Calculated properties

Q: What does PBEsol give for Na2SrPbI6 (R3)?
A: The volume of the conventional unit cell (hexagonal axes) is 1218 Å³ and the number of formula units Z is 3.

Q: What does PBEsol give for Pt2PdNiSi4 (Pm)?
A: The unit cell volume is 112.4 Å³ and the number of formula units Z is 1.

Q: What does r2SCAN+D3(BJ) give for W4Se5O3 (Cm)?
A: The unit cell volume is 417.6 Å³ and the number of atoms in the cell is 24.

Q: What does r2SCAN+D3(BJ)-ATM give for RbKAgAs (P2_1/m)?
A: The volume of the conventional unit cell (8 atoms) is 244.5 Å³.

Task: estimate the HISS result for KRb3H4Po4 (Imm2).
Answer: conventional cell volume 815.5 Å³, number of formula units Z 2 and volume per atom 33.98 Å³

Task: estimate the PET-OMAD-S (machine-learned potential) result for In7As3Bi4 (R3m).
Answer: volume of the conventional unit cell (hexagonal axes, 42 atoms) 1409 Å³

Task: estimate the r2SCAN result for SrSi3N4 (P31c).
Answer: cell volume V 198.9 Å³, number of formula units Z 2 and volume per atom 12.43 Å³

Q: What does r2SCAN give for Cu2Zn2S3 (P-6m2)?
A: The unit cell volume (7 atoms) is 135.9 Å³.

Task: estimate the r2SCAN result for Sc2In2GaN5 (R3m).
Answer: volume of the conventional unit cell (hexagonal axes, 30 atoms) 344.4 Å³ and volume per atom 11.48 Å³

Task: estimate the PBE result for RbCuTe (P6_3/mmc).
Answer: conventional cell volume 191.7 Å³, number of atoms in the cell 6 and volume per atom 31.95 Å³

Task: estimate the PET-MAD-S 1.6 (machine-learned potential) result for Ta8CuRuRh2 (I4/mmm).
Answer: conventional cell volume 395.3 Å³, number of formula units Z 2 and volume per atom 16.47 Å³

Q: What does vdW-DF3-opt1 give for NbSi5C6 (P3m1)?
A: The volume of the conventional unit cell is 132.8 Å³ and the number of atoms in the cell is 12.

Task: estimate the PBEsol result for ordered Sc0.5Ga0.5N (P-4m2).
Answer: unit cell volume 51.23 Å³ and number of atoms in the cell 4

Q: What does PET-OMAD-S (machine-learned potential) give for BeAg2SiS4 (P1)?
A: The cell volume V (Z = 3) is 446.9 Å³.

Q: What does PBE give for LiCu3Ru2S6 (C2/m)?
A: The conventional cell volume is 463.1 Å³ and the number of formula units Z is 2.

Q: What does r2SCAN give for Ni5In2Sn (I4/mmm)?
A: The unit cell volume (16 atoms) is 223.6 Å³.

Task: estimate the HISS result for ZrTiGe (I4/mmm).
Answer: unit cell volume (Z = 4) 214.3 Å³

Q: What does r2SCAN give for LiNaMoSe4 (I-4)?
A: The cell volume (14 atoms) is 450.8 Å³ and the volume per atom is 32.20 Å³.

Task: estimate the r2SCAN result for Bi2OSe2 (Cmc2_1).
Answer: unit cell volume (20 atoms) 502.5 Å³

Q: What does r2SCAN+rVV10 give for Sb2OF8 (C2/m)?
A: The volume of the unit cell is 346.7 Å³ and the number of formula units Z is 2.

Q: What does rev-vdW-DF2 give for hexagonal GaTe (P63/mmc)?
A: The conventional cell volume is 246.4 Å³ and the number of atoms in the cell is 8.

Q: What does r2SCANh give for NdPaO4 (I4_1/amd)?
A: The unit cell volume (Z = 4) is 325.4 Å³.

Q: What does PET-OMAD-S (machine-learned potential) give for C14 Be2W?
A: The cell volume is 123.7 Å³ and the number of atoms in the cell is 12.

Task: estimate the r2SCAN result for Ta4GaGeC2 (P-6m2).
Answer: unit cell volume 113.3 Å³ and number of formula units Z 1

Q: What does AM05 give for Ga4PAs3 (Pmm2)?
A: The unit-cell volume is 179.4 Å³, the number of formula units Z is 1 and the volume per atom is 22.43 Å³.

Q: What does HSEsol give for B3 AlAs?
A: The volume of the unit cell (Z = 4) is 180.6 Å³.

Task: estimate the LDA result for ZrHfNiSi3 (Amm2).
Answer: unit cell volume 186.7 Å³, number of formula units Z 2 and volume per atom 15.56 Å³

Q: What does r2SCAN+rVV10 give for K2S3 (Cmc21)?
A: The volume of the unit cell is 526.8 Å³ and the number of formula units Z is 4.

Q: What does HISS+SOC give for Ba2TcH7 (Cm)?
A: The unit cell volume is 281.1 Å³, the number of atoms in the cell is 20 and the volume per atom is 14.06 Å³.

Task: estimate the PBEsol result for RbLiTaNbO6 (R3m).
Answer: unit-cell volume (hexagonal axes, 30 atoms) 383.3 Å³ and volume per atom 12.78 Å³

Task: estimate the MACE-MPA-0 (machine-learned potential) result for Ba3FeSb2O6 (P-3m1) (remark: not the ground state).
Answer: unit cell volume 222.3 Å³ and number of formula units Z 1

Task: estimate the r2SCAN result for rock-salt HgTe (Fm-3m).
Answer: conventional cell volume 227.0 Å³, number of atoms in the cell 8 and volume per atom 28.37 Å³